Simulation summary

r²SCAN run on hexagonal Y4InN3 [P63/mmc, hexagonal] finished: E_hull = 31 meV atom⁻¹, cohesive energy E_c = 5.75 eV per atom, DOS(E_F) = 0.23 per eV per atom, unrenormalised electronic heat capacity coefficient = 4.32 mJ/(mol K²), ρ = 5.95 g/cm3
r2SCAN, quasi-harmonic to first order, at constant pressure, with the electrons' part, if any run on tetragonal Hf2GeSb3 [P-4m2, tetragonal] finished: r2SCAN isobaric heat capacity at room temperature = 148.8 J/(mol K)
r2SCAN+rVV10 run on La4Te2SeS [P2/m] finished: E_hull = 3 meV atom⁻¹, cohesive energy E_c = 5.57 eV per atom, DOS(E_F) = 0.36 per eV per atom, unrenormalised electronic heat capacity coefficient = 6.72 mJ/(mol K²), ρ = 6.35 g/cm3, ΔE_f with SOC = -2.100 eV per atom
r²SCAN run on hexagonal TiPdSn [P63/mmc, hexagonal] finished: E_hull = 92 meV atom⁻¹, cohesive energy E_c = 4.56 eV per atom, DOS(E_F) = 0.56 per eV per atom, unrenormalised electronic heat capacity coefficient = 3.99 mJ/(mol K²), ρ = 8.53 g/cm3, ΔE_f with SOC = -0.540 eV per atom
r²SCAN run on olivine-type LiScSiO4 finished: vibrational entropy at 50 K = 2.8 J/(mol K), vibrational entropy at 100 K = 17.5 J/(mol K), vibrational entropy at 200 K = 62.3 J/(mol K), vibrational entropy at 298 K = 104.3 J/(mol K), vibrational entropy at 600 K = 202.3 J/(mol K), vibrational entropy at 1000 K = 284.9 J/(mol K)
r²SCAN run on tetragonal Zr4VFe5 [P4/mmm, tetragonal] finished: E_hull = 140 meV atom⁻¹, cohesive energy E_c = 5.09 eV per atom, DOS(E_F) = 0.57 per eV per atom, unrenormalised electronic heat capacity coefficient = 13.4 mJ/(mol K²), ρ = 7.29 g/cm3
r²SCAN run on Ta2Cr4Zn3N3 [C2/c] finished: E_hull = 163 meV atom⁻¹, cohesive energy E_c = 4.53 eV per atom, DOS(E_F) = 0.37 per eV per atom, unrenormalised electronic heat capacity coefficient = 10.6 mJ/(mol K²), ρ = 9.65 g/cm3, ΔE_f with SOC = -0.474 eV per atom
a learned potential, harmonic, on a structure that the potential relaxed and DFT didn't run on rhombohedral GdCuO3 [R-3c, rhombohedral] finished: MLIP ratio of the top to the bottom of the first phonon gap (1 if gapless) = 1, ZPE (MLIP) = 57.7 meV atom⁻¹, vibrational entropy at 298 K from a machine-learning potential = 113.5 J/(mol K)
r²SCAN run on orthorhombic LaAgO3 [Pbcm, orthorhombic] finished: vibrational entropy at 50 K = 9.0 J/(mol K), vibrational entropy at 100 K = 32.5 J/(mol K), vibrational entropy at 200 K = 78.5 J/(mol K), vibrational entropy at 298 K = 115.5 J/(mol K), vibrational entropy at 600 K = 193.5 J/(mol K), vibrational entropy at 1000 K = 255.0 J/(mol K)
r²SCAN run on trigonal Ti3MnC2As2 [P3m1, trigonal] finished: E_hull = 93 meV atom⁻¹, cohesive energy E_c = 5.57 eV per atom, DOS(E_F) = 0.47 per eV per atom, unrenormalised electronic heat capacity coefficient = 8.88 mJ/(mol K²), ρ = 6.05 g/cm3
r²SCAN run on orthorhombic MnCu14In [Amm2, orthorhombic] finished: E_hull = 67 meV atom⁻¹, cohesive energy E_c = 3.72 eV per atom, DOS(E_F) = 0.36 per eV per atom, unrenormalised electronic heat capacity coefficient = 13.6 mJ/(mol K²), ρ = 8.93 g/cm3
PBEsol+DMFT run on tetragonal Sn2NbPbO6 [P4mm, tetragonal] finished: Sommerfeld coefficient = 4.50 mJ/(mol K²)
r²SCAN run on orthorhombic LaRh2P [Cmmm, orthorhombic] finished: E_hull = 38 meV atom⁻¹, cohesive energy E_c = 5.67 eV per atom, DOS(E_F) = 0.45 per eV per atom, unrenormalised electronic heat capacity coefficient = 4.28 mJ/(mol K²), ρ = 8.49 g/cm3
r²SCAN run on Fe3Sn2:Bi (2 Bi_Sn per 8 Sn sites) (remark: it fails the test of stability) finished: volumetric change from elements to compound = -11.6 %, formation energy = 0.0920 eV/atom, formation energy relative to competing phases = 0.092 eV/atom
r²SCAN run on Chevrel phase CaMo6S8 finished: C_V,m at 50 K = 68 J/(mol K), C_V,m at 100 K = 171 J/(mol K), C_V,m at 200 K = 292 J/(mol K), C_V,m at 298 K = 333 J/(mol K), C_V,m at 600 K = 363 J/(mol K), C_V,m at 1000 K = 370 J/(mol K)
PBEsol+DMFT run on orthorhombic NiAu5In2 [Pmm2, orthorhombic] finished: Sommerfeld coefficient = 10.632 mJ/(mol K²)